When ScNiRh4In2 (P4/mmm) is calculated with DFT (r2SCAN), the energy above hull is 37 meV/atom, the cohesive energy is 4.97 eV/atom, the states at Fermi level is 0.27 per eV per atom, the unenhanced Sommerfeld coefficient is 5.04 mJ/(mol K²) and the density is 10.04 g/cm³.
When Sr2CaPt (Cmcm) is calculated with r²SCAN+rVV10, the energy above hull is 37 meV/atom, the cohesive energy is 3.59 eV/atom, the states at Fermi level is 0.44 per eV per atom, the unenhanced Sommerfeld coefficient is 4.12 mJ/(mol K²), the density is 4.85 g/cm³ and the formation energy with spin-orbit coupling is -0.504 eV/atom.
We ran DFT (r2SCAN) on La6ZrO12 (R-3) and found that its energy above hull is 92 meV/atom, its cohesive energy is 6.79 eV/atom, its states at Fermi level is 0.39 per eV per atom, its unenhanced Sommerfeld coefficient is 17.5 mJ/(mol K²) and its density is 5.96 g/cm³.
When Ti2TaV2B6 (Cmmm) is calculated with DFT (r2SCAN), the energy above hull is 57 meV/atom, the cohesive energy is 6.72 eV/atom, the states at Fermi level is 0.23 per eV per atom, the unenhanced Sommerfeld coefficient is 6.1 mJ/(mol K²), the density is 7.01 g/cm³ and the formation energy with spin-orbit coupling is -0.917 eV/atom.
When WPt2Si3 (Pmc21) is calculated with DFT (r2SCAN), the energy above hull is 0.0 meV/atom, the cohesive energy is 6.11 eV/atom, the states at Fermi level is 0.17 per eV per atom, the unenhanced Sommerfeld coefficient is 2.34 mJ/(mol K²), the density is 12.36 g/cm³ and the formation energy with spin-orbit coupling is -0.523 eV/atom.
We ran DFT (r2SCAN) on La3Rh3Sn (Cmcm) and found that its energy above hull is 69 meV/atom, its cohesive energy is 5.28 eV/atom, its states at Fermi level is 0.84 per eV per atom, its unenhanced Sommerfeld coefficient is 13.86 mJ/(mol K²), its density is 8.50 g/cm³ and its formation energy with spin-orbit coupling is -0.796 eV/atom.
We ran DFT (r2SCAN) on RhPd8Pt2 (C2/m) and found that its energy above hull is 26 meV/atom, its cohesive energy is 4.50 eV/atom, its states at Fermi level is 1.15 per eV per atom, its unenhanced Sommerfeld coefficient is 29.7 mJ/(mol K²), its density is 13.58 g/cm³ and its formation energy with spin-orbit coupling is 0.005 eV/atom.
We ran DFT (r2SCAN) on La6GeSi2 (Immm) and found that its energy above hull is 55 meV/atom, its cohesive energy is 4.69 eV/atom, its states at Fermi level is 0.90 per eV per atom, its unenhanced Sommerfeld coefficient is 19.17 mJ/(mol K²) and its density is 5.95 g/cm³.
We ran DFT (r2SCAN) on LaRhPtIn (P-6m2) and found that its energy above hull is 63 meV/atom, its cohesive energy is 5.21 eV/atom, its states at Fermi level is 0.50 per eV per atom, its unenhanced Sommerfeld coefficient is 4.76 mJ/(mol K²), its density is 10.64 g/cm³ and its formation energy with spin-orbit coupling is -0.826 eV/atom.
We ran DFT (r2SCAN) on Zr4TaRu5 (P4/mmm) and found that its energy above hull is 19 meV/atom, its cohesive energy is 6.86 eV/atom, its states at Fermi level is 0.45 per eV per atom, its unenhanced Sommerfeld coefficient is 10.5 mJ/(mol K²), its density is 10.29 g/cm³ and its formation energy with spin-orbit coupling is -0.645 eV/atom.
We ran DFT (r2SCAN) on Mg3HfFe8 (R3m) and found that its energy above hull is 123 meV/atom, its cohesive energy is 4.01 eV/atom, its states at Fermi level is 0.75 per eV per atom, its unenhanced Sommerfeld coefficient is 21.2 mJ/(mol K²), its density is 6.73 g/cm³ and its formation energy with spin-orbit coupling is 0.055 eV/atom.
When Sc14ZrIn (Amm2) is calculated with DFT (r2SCAN), the energy above hull is 74 meV/atom, the cohesive energy is 4.05 eV/atom, the states at Fermi level is 0.89 per eV per atom, the unenhanced Sommerfeld coefficient is 33.6 mJ/(mol K²) and the density is 3.55 g/cm³.
When Sr3Cu2Ag4 (C2/m) is calculated with DFT (r2SCAN), the energy above hull is 46 meV/atom, the cohesive energy is 2.92 eV/atom, the states at Fermi level is 0.35 per eV per atom, the unenhanced Sommerfeld coefficient is 7.47 mJ/(mol K²) and the density is 6.02 g/cm³.
When V8Ga2Al (C2/m) is calculated with DFT (r2SCAN), the energy above hull is 63 meV/atom, the cohesive energy is 4.46 eV/atom, the states at Fermi level is 0.53 per eV per atom, the unenhanced Sommerfeld coefficient is 13.8 mJ/(mol K²) and the density is 6.23 g/cm³.
In the lab, UTl3 (Pm-3m) shows a formation enthalpy of -60.2 kJ/mol (AuCu3 type, 298 K, dynamic differential calorimetry). When L12 UTl3 is calculated with DFT (r2SCAN), the energy above hull is 0.0 meV/atom, the cohesive energy is 2.97 eV/atom, the states at Fermi level is 0.61 per eV per atom, the unenhanced Sommerfeld coefficient is 5.80 mJ/(mol K²), the density is 13.12 g/cm³ and the formation energy with spin-orbit coupling is -0.072 eV/atom.
When RhSe (Cmcm) is calculated with r²SCAN+rVV10, the energy above hull is 181 meV/atom, the cohesive energy is 4.52 eV/atom, the states at Fermi level is 0.88 per eV per atom, the unenhanced Sommerfeld coefficient is 4.16 mJ/(mol K²) and the density is 7.12 g/cm³.